Task: estimate the DFT (PBE) result for CrMoCN (#160) (remark: other calculations of this phase find no net moment).
Answer: total spin moment per formula unit 1.24 μB